| formula | symmetry | theory | bulk modulus K [GPa] |
|---|---|---|---|
| orthorhombic cesium dibromoiodide | Pnma, orthorhombic | r²SCAN+rVV10 | 12 |
| rhombohedral Ti4Rh3 | R-3, rhombohedral | r2SCAN | 190 |
| CuCr2(P2O7)2 | P21/c | r²SCAN+U | 70 |
| tetragonal SrFe2AsP | I4mm, tetragonal | r2SCAN | 63 |